Computed values

crystal; space group; method; R at λ = 450 nm [%]; R at λ = 550 nm [%]; R at λ = 633 nm [%]; R at λ = 650 nm [%]
hexagonal Ag₃Y₃Zn₂; P6̄2m; r²SCAN; 61; 57; 50; 50